Simulation summary

Formula  Space group  Method  Result
CrSnSeO4  P1  r²SCAN+U+rVV10  net spin moment 0.1 μ_B/atom
Ti2Pd2GaBi  I-42d  r2SCAN  density of states effective mass for electrons 1.1 m0; conduction band effective density of states Nc at 300 K 2.9e+19 cm^-3; energy difference between the first and second conduction bands 0.00 eV; effective mass (holes) 1.4 m0; hole density-of-states effective mass 4.0 m0; effective DOS Nv (T = 300 K) 2e+20 cm^-3
BaAgZnBi2  I-4m2  r²SCAN+rVV10  minimum silver–bismuth bond distance d_min 2.86 Å; minimum zinc–bismuth bond distance d_min 2.86 Å; minimum barium–bismuth bond distance d_min 3.68 Å
LiAlSeS  Cc, #9  r2SCAN  hole eff. mass (3° from c) 0.94 m0; hole eff. mass (b direction) 2.5 m0; hole effective mass at 3° from the normal to the bc plane 8.2 m0